First-principles data

manganese mononitride (MnN) in P4, (0 0 1) slab by r2SCAN (remark: on the second side of (001), O next to Mn, H to N) => r2SCAN dissociative adsorption energy of H₂O (adjacent fragments) -0.86 eV